Calculated properties

Task: estimate the DFT-r2SCAN result for Sr3RbSbO6 (R-3c, no. 167) (remark: without LO-TO splitting).
Answer: highest-frequency Γ mode without LO–TO splitting 587 cm-1

Q: What does DFT-PBE give for SnSi2HfO8 (Pmmm, no. 47) (remark: doubtful: it includes the strain energy of another functional's geometry)?
A: The mixing energy relative to Sn3HfO8 and Si3HfO8 in the Pmmm structure is 19.45 meV atom⁻¹.

Q: What does DFT-PBE give for NiRb2Te2 (Immm, no. 71)?
A: The lattice constant a is 3.910 Å, the lattice constant b is 8.181 Å, the lattice parameter c is 10.91 Å, the crystal density is 4.614 g/cm³, the mean NN distance is 3.014 Å and the minimum distance from Rb to its nearest neighbors is 3.691 Å.

Task: estimate the DFT-HSE06 result for AgKS (Cmcm, no. 63).
Answer: enthalpy of formation -0.76 eV/atom

Q: What does r2SCAN+rVV10 give for Ag2Cs2Cl (P4/mmm, no. 123)?
A: The crystal density is 5.33 g/cm³, the energy above the convex hull of competing phases is 120 meV atom⁻¹, the cohesive energy E_c is 2.65 eV/atom and the N(E_F) is 0.25 per eV per atom.

Task: estimate the PBEsol, quasi-harmonic to first order result for AcK2ClF4 (P4/mmm, no. 123).
Answer: average linear thermal expansion coefficient at room temperature (PBEsol) 36.5 ppm/°C and mode-averaged Grüneisen parameter at room temperature calculated with the PBEsol functional 1.70

Task: estimate the DFT-r2SCAN result for Ge2O3 (R-3, no. 148).
Answer: CBM effective mass 1.32 m₀

Task: estimate the DFT-PBEsol result for ZrMg2 (I4/mmm, no. 139).
Answer: total magnetic moment per atom 0.00 μ_B/atom

Task: estimate the DFT-PBE result for Sr2SiS4 (P2_1, no. 4).
Answer: enthalpy of formation -1.59 eV/atom

Task: estimate the DFT-r2SCAN result for MgRu2Sb (I4/mmm).
Answer: theoretical bandgap energy 0.00 eV

Q: What does GFN1-xTB (tight binding) give for diamond (C) ((001) in-plane biaxial strain of -2%)?
A: The total energy per atom referenced to zero strain is 17.36 meV atom⁻¹ and the mean biaxial stress (tension positive) is -25.70 GPa.

Task: estimate the DFT-r2SCAN result for FeCoNa3O5 (C2, no. 5).
Answer: crystal density 3.24 g/cm³, energy above the convex hull of competing phases 162 meV atom⁻¹ and cohesive energy E_c 4.16 eV/atom

Task: estimate the DFT-r2SCAN result for SrCa2O6 (C2, no. 5) (remark: without LO-TO splitting).
Answer: highest-frequency Γ mode without LO–TO splitting 897 cm-1

Task: estimate the AM05 result for Fe2CoPt3Ni2 (Pmm2) (+6.75% shear strain between [001] and [010]).
Answer: theoretical bandgap energy 0.00 eV

When GaCa3As3 (orthorhombic, Pnma) is measured, the density is 4.02 g/cm³ (calculated from X-ray cell).
Task: estimate the r2SCAN+rVV10 result for GaCa3As3 (Cmce, no. 64).
Answer: crystal density 3.96 g/cm³, energy above the convex hull of competing phases 19 meV atom⁻¹ and cohesive energy E_c 3.89 eV/atom

Task: estimate the r2SCAN+U result for NiRb2O3 (C2/m, no. 12).
Answer: crystal density 4.03 g/cm³ and energy above the convex hull of competing phases 62 meV atom⁻¹

Task: estimate the DFT-HSE06 result for AlBO3 (R-3c, no. 167).
Answer: theoretical minimum vertical gap between the valence and conduction bands 7.17 eV

Task: estimate the phonons alone in PBEsol, at 300 K result for PdCoAs (P4/nmm, no. 129).
Answer: electronic mean free path ℓ at room temperature 16.7 nm

Q: What does r2SCAN+rVV10 give for NbPS (Immm, no. 71)?
A: The energy width of the hyperbolic regime is 0.16 eV, the C*_ab is 2, the CIE 1976 lightness (L*) is 72, the color coordinate a* is -1, the b* is -2 and the lowest plasma energy ħω_p over all polarisations is 1.74 eV.

Task: estimate the DFT-PBEsol result for V2CN (P-6m2).
Answer: min. optical phonon freq. at Γ (imag. as negative) 306.7 cm-1, phonon-induced electrical resistivity parallel to the basal plane at room temperature 28.16 micro-ohm cm, phonon resistivity ρ_ph parallel to c at room temperature 6.939 micro-ohm cm, electron-phonon mass enhancement parameter λ 0.453 and electron mean free path λ (300 K) 5.931 nm

Q: What does derived from r2SCAN and from the RPA on formation and cohesion (on PBEsol's orbitals) give for rock-salt LaSe (Fm-3m, no. 225)?
A: The shift in formation energy E_f on going from DFT to RPA is 0.17 eV/atom.

Task: estimate the DFT-PBEsol result for antifluorite Rb2S (Fm-3m, no. 225) ((001) in-plane biaxial strain of -0.8%).
Answer: polycrystalline shear modulus in the Voigt-Reuss-Hill approximation 8.12 GPa, isotropic Young's modulus in the Voigt–Reuss–Hill (VRH) scheme 21.36 GPa, total energy per atom referenced to zero strain 1.049 meV atom⁻¹, mean biaxial stress (tension positive) -0.287 GPa and Hill-averaged Poisson ratio 0.315

Q: What does DFT-r2SCAN give for the (110) surface of Ba2HfTiO6 (Fm-3m)?
A: The E_surf is 1.32 J m⁻².

Task: estimate the DFT-PBEsol result for AlRh3Y (Pm-3m, no. 221).
Answer: V/N 17.6 Å³/atom